Ce4OS4Cl2 (space group Cmc21) | r2SCAN | atomisation energy per atom 5.72 eV atom⁻¹ | mass per unit volume 4.97 g/cm^3
monoclinic Ba$_4$Sr$_2$Ca$_5$ (space group C2/m, no. 12) | r2SCAN | atomisation energy per atom 1.94 eV atom⁻¹ | mass per unit volume 2.58 g/cm^3
monoclinic K$_3$Bi$_2$NpTe$_6$ (space group C2/m, no. 12) | r²SCAN+rVV10 | atomisation energy per atom 3.28 eV atom⁻¹ | mass per unit volume 5.82 g/cm^3 | formation energy E$_f$ calculated with spin–orbit coupling (SOC) -0.897 eV atom⁻¹
monoclinic YIn$_3$Np$_2$Te$_6$ (space group C2/m, no. 12) | r²SCAN+rVV10 | atomisation energy per atom 4.09 eV atom⁻¹ | mass per unit volume 6.74 g/cm^3 | formation energy E$_f$ calculated with spin–orbit coupling (SOC) -0.950 eV atom⁻¹
triclinic AgI$_2$ (space group P$\bar{1}$, no. 2) | r²SCAN+rVV10 | atomisation energy per atom 2.19 eV atom⁻¹ | mass per unit volume 5.68 g/cm^3 | formation energy E$_f$ calculated with spin–orbit coupling (SOC) -0.159 eV atom⁻¹
Ag3SnAs7 (space group P21/m) | r2SCAN | atomisation energy per atom 2.92 eV atom⁻¹ | mass per unit volume 6.25 g/cm^3 | formation energy E$_f$ calculated with spin–orbit coupling (SOC) -0.014 eV atom⁻¹
monoclinic K$_2$MgNpTe$_4$ (space group P2/m, no. 10) | r²SCAN+rVV10 | atomisation energy per atom 3.52 eV atom⁻¹ | mass per unit volume 5.16 g/cm^3 | formation energy E$_f$ calculated with spin–orbit coupling (SOC) -1.189 eV atom⁻¹
monoclinic KNa$_3$U$_2$Se$_6$ (space group C2/m, no. 12) | r²SCAN+rVV10 | atomisation energy per atom 4.21 eV atom⁻¹ | mass per unit volume 5.40 g/cm^3 | formation energy E$_f$ calculated with spin–orbit coupling (SOC) -1.496 eV atom⁻¹
tetragonal ordered Ba$_{0.5}$Sr$_{1.5}$Zn (space group P4mm, no. 99) | r2SCAN | atomisation energy per atom 1.86 eV atom⁻¹ | mass per unit volume 3.78 g/cm^3
orthorhombic CaCuPuSe$_3$ (space group Cmcm, no. 63) | r2SCAN | atomisation energy per atom 4.42 eV atom⁻¹ | mass per unit volume 6.69 g/cm^3 | formation energy E$_f$ calculated with spin–orbit coupling (SOC) -1.594 eV atom⁻¹
tetragonal Sr$_4$Zn (space group I4/m, no. 87) | r2SCAN | atomisation energy per atom 1.78 eV atom⁻¹ | mass per unit volume 3.09 g/cm^3
Eu5O4(SeO3)2Br3 (space group C2/m) | r2SCAN | atomisation energy per atom 4.75 eV atom⁻¹ | mass per unit volume 6.23 g/cm^3
cubic GaMo$_4$Se$_8$ (space group F$\bar{4}$3m, no. 216) | r2SCAN | atomisation energy per atom 4.21 eV atom⁻¹ | mass per unit volume 6.69 g/cm^3
zincblende ZnSe | AFQMC | atomisation energy per atom 2.874 eV atom⁻¹ [lab value: cohesive energy 2.58 eV per atom (heats of formation)]